Ga5InP4As2 (Cm) | PET-OMat-S (machine-learned potential) | cell volume (24 atoms): 544.0 Å³
LiVMoO6 (P21/m) | r2SCAN+rVV10 | cell volume: 206.1 Å³ | number of atoms in the cell: 18 | volume per atom: 11.45 Å³
hexagonal Re3InN6 (P6_3/mcm) | DFT (r2SCAN) | cell volume (Z = 2): 236.2 Å³ | volume per atom: 11.81 Å³
MgZn2Al2Si3N8 (Pm) | DFT (PBEsol) | cell volume: 166.9 Å³ | number of formula units Z: 1
orthorhombic silver nitrate (AgNO3) (P2_12_12) | DFT (r2SCAN) | cell volume (10 atoms): 130.5 Å³
orthorhombic ordered Mg0.25Zn0.75Te (Pmm2) | PBE+D3(BJ) | cell volume (8 atoms): 242.6 Å³
monoclinic In2Cd3SiO8 (Cm) | MACE-MPA-0 (machine-learned potential) | cell volume: 382.0 Å³ | number of atoms in the cell: 28
orthorhombic CaBaSi (Pnma) | DFT (r2SCAN) | cell volume (Z = 4): 396.6 Å³
tetragonal BeCd4Te5 (I-4) | hybrid DFT (HSE06) | cell volume (20 atoms): 644.2 Å³ | volume per atom: 32.21 Å³
cubic GaMn2Ge (Fm-3m) | DFT (r2SCAN) | cell volume: 235.7 Å³ | number of atoms in the cell: 16 | volume per atom: 14.73 Å³
monoclinic Sn4Zr3Er2 (P2_1/c) | DFT (r2SCAN) | cell volume: 439.4 Å³ | number of atoms in the cell: 18
tetragonal Ba4SbTe2I (I4/mmm) | PET-MAD-S 1.6 (machine-learned potential) | cell volume: 710.2 Å³ | number of formula units Z: 2 | volume per atom: 44.39 Å³